Computed values

## tetragonal SrCa$_{3}$Y$_{2}$Hf$_{8}$Zn$_{3}$Te$_{6}$ [I4/mmm]
PBEsol results
volume: 25.2 Å3/atom

## monoclinic ordered In$_{0.6}$Al$_{0.4}$Sb [C2/m]
r2SCAN results
volume: 26.3 Å3/atom

## pyrochlore Y2Hf2O7 [Fd-3m], (110) surface
r2SCAN results
E$_{vac}$ − E$_{VBM}$: 5.83 eV

## bcc Mo(100)/cubic Bi$_{4}$Si$_{3}$O$_{12}$(100) stack
r2SCAN+rVV10 results
shortest nearest-neighbor distance across the interface: 2.01 Å
interfacial dipole energy: -0.686 eV

## monoclinic Si$_{3}$As$_{4}$O$_{12}$ [C2]
r2SCAN+rVV10 results
volume: 14.4 Å3/atom

## orthorhombic K$_{2}$BC$_{3}$N$_{3}$ [Fdd2], P-on-N substitution (P$_\text{N}$) (5-fold site), on 1 of 12 sublattice sites
optB88-vdW results
remark: doubtful: it includes the strain energy of another functional's geometry
ΔE$_{sub}$: 2.16 eV

## HfO glass (atomic ratio Hf:O = 33.3:66.7), Mg-on-Hf substitution (Mg$_\text{Hf}$), ⟨…⟩ over sites
HSE06 results
remark: this method missed its lab check; a learned potential made the glass; only 2 of 6 sites gave a value
vertical trap level above the valence band edge for q = -2 → -1: 0.19 eV
vertical trap depth below the conduction band edge for q = -2 → -1: 5.51 eV

## cubic TiV$_{2}$ [Fd$\bar{3}$m], neutral Ti monovacancy (v$_\text{Ti}$), supercell size: 24 atoms, chemical potential limit: Ti-rich
OFR2 results
formation enthalpy: 3.11 eV

## hexagonal Cs$_{3}$B$_{6}$H$_{12}$Se$_{4}$Br [P6$_{3}$mc], H monovacancy (V$_\text{H}$), direct coordinates 0.43 0.57 0.8, Wyckoff symbol 6c
r2SCAN with HSE06 band edges results
zero-phonon line (ZPL) for electron capture at q = +1: 3.49 eV
reorganisation energy λ for electron capture by a centre of charge +1: 1.08 eV
mean phonon energy ħω for electron capture at q = +1: 55 meV
classical barrier for nonradiative electron capture in the +1 charge state: 1.35 eV
luminescence peak if a centre of charge +1 captures an electron radiatively: 2.41 eV
photoluminescence linewidth at room temperature for recombination of a conduction-band electron with the defect in charge state +1: 0.65 eV

## rhombohedral K$_{2}$P [R$\bar{3}$m]
HSE06 results
calculated E$_{gap}$: 0.69 eV

## AsSbTe glass (atomic ratio As:Sb:Te = 50:20:30)
r2SCAN+rVV10 results
remark: a learned potential made the glass; this method failed its lab check; its conductivities tend to be low
κ$_{AF}$ at 600 K: 0.159 W m⁻¹ K⁻¹

## orthorhombic BiInSe [Pnma]
HSE06 results
calculated minimum direct band gap: 1.15 eV
calculated E$_{gap}$ with SO coupling: 0.47 eV
calculated minimum vertical band gap in the presence of SOC: 0.57 eV

## tetragonal Li$_{2}$GaH$_{5}$ [I4$_{1}$/amd]
r2SCAN results
occupation n_4s per Ga atom: 0.9
centre of gravity of the occupied Ga 4s states with respect to the top of the valence band: -7.05 eV
occupation n_4p per Ga atom: 2.0
centre of gravity of the occupied Ga 4p states with respect to the top of the valence band: -2.74 eV
occupation n_1s per H atom: 1.3
centre of gravity of the occupied H 1s states with respect to the top of the valence band: -2.72 eV

## monoclinic ordered Al$_{0.5}$In$_{0.5}$SiS$_{3}$ [Cm]
PET-MAD-S 1.6+D3(BJ) (machine-learned potential) results
enthalpy of formation: -0.84 eV per atom

## orthorhombic Sc$_{6}$Ni$_{5}$Ru [Cmmm]
r2SCAN results
elastic stiffness constant C$_{11}$: 195 GPa
elastic stiffness constant C$_{12}$: 82.1 GPa
elastic stiffness constant C$_{13}$: 91.2 GPa
elastic stiffness constant C$_{22}$: 193 GPa
elastic stiffness constant C$_{23}$: 92.1 GPa
elastic stiffness constant C$_{33}$: 182 GPa

## orthorhombic LaAg$_{3}$ [Pmmn]
r2SCAN results
minimum Ag–Ag interatomic distance: 2.88 Å
first-neighbor distance r(La–Ag): 3.20 Å